Ni3O4 (Cmmm)
functional: r²SCAN+U
hole mass along the b-axis: 1.6 m₀
hole effective mass along [100]: 2.3 m₀
hole eff. mass (c direction): 2.5 m₀

Ac2BiO2 (I4/mmm)
functional: r2SCAN
area-averaged γ of the equilibrium crystal shape (ECS): 0.67 J/m2
fractional area of the dominant set of symmetry-equivalent faces on the Wulff polyhedron: 49 %
particle flatness (Wulff model): 1
Wulff shape elongation: 1.08
sphericity of the equilibrium crystal shape: 0.90
energy of formation for a particle 5 nanometres in size: -2.737 eV atom⁻¹

Ag3Sn(001)/Ge2Sb2Te5(0001) interface
functional: r²SCAN+rVV10
shortest interatomic distance across the interface: 2.95 Å
interface dipole: 0.163 eV

Ta2Ni2Sn (Cmmm), at the lattice parameters of Zr2Ni2Sn
functional: PBEsol
lowest ω_opt(Γ) (< 0 if imaginary): 52.51 cm-1

Mg2Ti5C3 (R-3m)
functional: r2SCAN
average partial charge on titanium by Bader partitioning: 1.11 e
average partial charge on carbon by Bader partitioning: -2.22 e

AlTa4S8 (P63/mmc)
functional: r2SCAN
D(E_F): 0.25 per eV per atom

RuCu2Al (F-43m)
functional: PBEsol
remark: without LO-TO splitting
maximum zone-center phonon frequency (no LO-TO splitting): 315 cm-1

KCd2Cl5 (Cmcm)
functional: r²SCAN + spin-orbit coupling
hole-band spin splitting: 0.00 meV
valence-band linear Rashba/Dresselhaus spin-splitting coefficient: 0.00 eV Å
spin-orbit-induced spin splitting in the conduction band: 0.00 meV
conduction band spin splitting parameter α_c: 0.00 eV Å